Crystal, Space group, Method, Electron band mass [mₑ]
samarium mononitride (SmN), Fm-3m, DFT (r2SCAN), 0.14
EuCuTeO₆, P-31c, DFT (r2SCAN), 16.00